Calculated properties

formula  symmetry  functional  result
Cu₂BiBS₄  P3₁21, no. 152  r²SCAN  conventional cell volume (Z = 3) 426.2 Å³
SnPdSc  P6̄2c, no. 190  r²SCAN  volume of the conventional unit cell (Z = 6) 349.4 Å³
ordered BaMg₀.₅Cd₁.₅Ge₂  C222, no. 21  PET-OMat-S (machine-learned potential)  unit cell volume 515.4 Å³; number of atoms in the cell 20; volume per atom 25.77 Å³
elpasolite InNaCs₂F₆  -  LDA  unit cell volume (40 atoms) 647.1 Å³
ordered Mg₀.₅Zn₀.₅SnSe₂  P4̄2m, no. 111  GGA-PBEsol  unit cell volume (8 atoms) 240.3 Å³; volume per atom 30.03 Å³
Ta₃RhAl₂O₆F₁₂  P3̄, no. 147  r2SCAN+rVV10  conventional cell volume 291.6 Å³; number of atoms in the cell 24
Al₂InSc₃N₆  P3m1, no. 156  GGA-PBEsol  unit cell volume (12 atoms) 125.4 Å³; volume per atom 10.45 Å³
SnBa₂GeO₆  P4/mmm, no. 123  r²SCAN  unit cell volume 131.0 Å³; number of formula units Z 1
Bi₂Au₃KRb₂  R3̄m, no. 166  r²SCAN  cell volume (hexagonal axes) 811.6 Å³; number of atoms in the cell 24
SnCuIr₃Ta₃NaGeSb₂  R3m, no. 160  r²SCAN  unit-cell volume (hexagonal axes) 740.2 Å³; number of formula units Z 3; volume per atom 20.56 Å³
SnThRb₂S₄  P2/m, no. 10  r2SCAN+SOC  conventional cell volume 238.3 Å³; number of formula units Z 1
NaCl-type strontium oxide  -  r²SCAN  unit cell volume (8 atoms) 138.1 Å³
CdMg₅O₆  P2/m, no. 10  MACE-MPA-0 (machine-learned potential)  cell volume V (12 atoms) 124.3 Å³; volume per atom 10.35 Å³
Tl₄Rh₆NbTi  Cmmm, no. 65  HSE  conventional cell volume (Z = 2) 406.5 Å³
scandium niobate (ScNbO₄)  P4̄m2, no. 115  PET-OMat-S (machine-learned potential)  volume of the conventional unit cell 65.86 Å³; number of formula units Z 1
CuNiCa₂  Amm2, no. 38  r²SCAN  conventional cell volume 180.1 Å³; number of formula units Z 2; volume per atom 22.52 Å³
BiPd₂SbAs₂  P2₁, no. 4  PET-OMat-S (machine-learned potential)  volume of the conventional unit cell (Z = 2) 261.1 Å³; volume per atom 21.76 Å³
GaZn₃Zr₂  Pmm2, no. 25  AM05  volume of the unit cell (6 atoms) 100.0 Å³
monoclinic perovskite bismuth scandate  -  r2SCAN+rVV10  unit cell volume 542.0 Å³; number of formula units Z 8; volume per atom 13.55 Å³
Ga₄Sb₃As  P4̄3m, no. 215  PET-OMat-S (machine-learned potential)  unit-cell volume 227.3 Å³; number of formula units Z 1
SrCaScVO6  I-4  PET-MAD-S 1.6+D3(BJ) (machine-learned potential)  cell volume V (20 atoms) 233.8 Å³; volume per atom 11.69 Å³
Ag₂KTe₂  P2₁/m, no. 11  r2SCAN+rVV10  conventional cell volume (10 atoms) 278.4 Å³
Cd₇S₃Se₂Te₂  Imm2, no. 44  Stillinger-Weber (force field)  unit cell volume (Z = 2) 785.4 Å³
Zr₃N₂O₃  Cmcm, no. 63  r2SCAN+D3(BJ)-ATM  conventional cell volume 456.2 Å³; number of formula units Z 4
KCu2PO4  I-42m  r²SCAN  cell volume (16 atoms) 193.6 Å³
PbSn₂In₃Li₂  Pmmm, no. 47  GGA-PBE  cell volume 199.5 Å³; number of atoms in the cell 8
Na₂Zn₃Se₄O₁₂  C2/c, no. 15  r2SCAN+rVV10  unit-cell volume 1150 Å³; number of formula units Z 4
Hf3CN2  P-3m1  r2SCAN+D3(BJ)  cell volume V (6 atoms) 70.83 Å³
Cd₃STe₂  I4̄m2, no. 119  PET-MAD-S 1.6+D3(BJ) (machine-learned potential)  cell volume V (12 atoms) 373.3 Å³
Cd₃SSeTe  Imm2, no. 44  GGA-PBEsol  volume of the conventional unit cell (Z = 2) 346.8 Å³
LaSc3O6  R3  r2SCAN+rVV10  unit cell volume (hexagonal axes, Z = 3) 377.8 Å³
CaBaS₂  Fd3̄m, no. 227  r²SCAN  conventional cell volume 1784 Å³; number of formula units Z 16